DFT results

B1 In1 N2 (space group P-4m2, #115) by PBE -> volume of the conventional unit cell (4 atoms) 40.52 Å³
Ag2InF6 (space group P42/mnm) by r²SCAN -> volume of the conventional unit cell (Z = 2) 272.5 Å³
Co1 Fe7 (space group R-3m, #166) by BEEF-vdW -> volume of the conventional unit cell (hexagonal axes, Z = 3) 280.7 Å³
H1 Mn1 O4 Sb1 (space group P21, #4) by r²SCAN -> volume of the conventional unit cell (14 atoms) 144.2 Å³
In2PAs (space group P-4m2) by r²SCAN -> volume of the conventional unit cell 108.3 Å³, number of atoms in the cell 4
C3H10NBr (space group P21/m, #11) by r²SCAN+rVV10 -> volume of the conventional unit cell 267.6 Å³, number of formula units Z 2, volume per atom 8.920 Å³
lithium gallium oxide (space group P4/mmm, #123) by LAK -> volume of the conventional unit cell 34.08 Å³, number of atoms in the cell 4
CaBr2 (space group Pnma) by r²SCAN -> volume of the conventional unit cell (Z = 4) 406.4 Å³
Cr1 Li1 Sc1 Se3 (space group P6322, #182) by r²SCAN+rVV10 -> volume of the conventional unit cell 236.9 Å³, number of atoms in the cell 12
O3 Rb1 Sb1 (space group Pm-3m, #221) by r²SCAN -> volume of the conventional unit cell 65.28 Å³, number of formula units Z 1
hexagonal elpasolite Cs2NaGaF6 by r²SCAN+rVV10 -> volume of the conventional unit cell (hexagonal axes) 987.6 Å³, number of atoms in the cell 60
Ba2 K1 Na3 O4 (space group P21/m, #11) by r²SCAN+rVV10 -> volume of the conventional unit cell 353.4 Å³, number of formula units Z 2